hybrid DFT (HSE06) gives AcCoPH in P4/nmm a maximum absolute site-projected moment within Co spheres of 1.27 Bohr magnetons.